Calculated properties

aluminum antimonide, +2.25% shear strain between [110] and [001]
functional: evGW0@r2SCAN
computed VBM–CBM gap: 1.87 eV
observed: unstrained AlSb (zincblende, F-43m): band gap = 1.62 eV